Simulation summary

Formula, Space group, System, Method, Remark, Surface ionization energy [eV]
monoclinic AgS2O6F2, #14, "(100)-oriented surface, top layer O, then SO, from the bulk band edges", r2SCAN, -, 8.56
Sr4CaO5, I4/m, "(001) surface, ending in Sr4CaO5 over Sr4CaO5, from the bulk band edges", HSE06, -, 4.63
monoclinic USbAsO6, #8, "2D sheet, 1 layer", r²SCAN+D3(BJ), doubtful, 6.56
trigonal FeMoCl6, #162, (10-10)-oriented surface, r²SCAN+U+rVV10, -, 7.48